Within HSE06, Cs2Sn2Cl5I in Amm2 (-1% biaxial strain in the (001) plane) is found to have a computed band gap of 1.89 eV.